compound & functional & remark & εs \\
\hline
amorphous La21.9Al20.2O47.5N10.4 & r2SCAN meta-GGA & a learned potential made the glass & 18.100 \\
amorphous Zr-Y-O (cation ratio Zr:Y = 52:48) & r2SCAN meta-GGA & a learned potential made the glass & 20.060 \\
amorphous ITZO (Sn:In:Zn = 46:32:22) & r2SCAN meta-GGA & a learned potential made the glass & 16.860 \\
amorphous (B0.55Al0.26Y0.19)2O3 & r2SCAN meta-GGA & a learned potential made the glass & 8.300 \\
amorphous silicon-oxygen-hydrogen (71 at.% Si, 10 at.% O and 19 at.% H, density 2.207 g/cm³) & r2SCAN meta-GGA & a learned potential made the glass & 12.045 \\
amorphous In-Sn-Zn-Ga-O (cation ratio In:Sn:Zn:Ga = 46:28:18:8) & r2SCAN meta-GGA & a learned potential made the glass & 14.814 \\
amorphous Al68Ba32 oxide & r2SCAN meta-GGA & a learned potential made the glass & 11.116 \\
amorphous arsenic-selenium-sulfur (27 at.% As, 42 at.% Se and 31 at.% S) & r2SCAN meta-GGA & a learned potential made the glass & 8.92 \\
amorphous Sn-Al-In-O (cation ratio Sn:Al:In = 68:18:14) & r2SCAN meta-GGA & a learned potential made the glass & 13.703 \\
amorphous Ga-Sn-Mg-O (cation ratio Ga:Sn:Mg = 46:39:15) & r2SCAN meta-GGA & a learned potential made the glass & 12.086 \\
amorphous Si86Zr14 oxynitride with 55% N & r2SCAN meta-GGA & a learned potential made the glass & 8.413 \\
amorphous Sn72Si19In9 oxide & r2SCAN meta-GGA & a learned potential made the glass & 12.973 \\
amorphous B-Al-Ca-O (cation ratio B:Al:Ca = 54:26:20) & r2SCAN meta-GGA & a learned potential made the glass & 6.585 \\
amorphous Al-Hf-O (cation ratio Al:Hf = 63:37) & r2SCAN meta-GGA & a learned potential made the glass & 11.501 \\
amorphous Ti-Si-Zn-O (cation ratio Ti:Si:Zn = 62:20:18) & r2SCAN meta-GGA & a learned potential made the glass & 19.752 \\
amorphous Zr69Al19Ti12 oxide & r2SCAN meta-GGA & a learned potential made the glass & 20.833 \\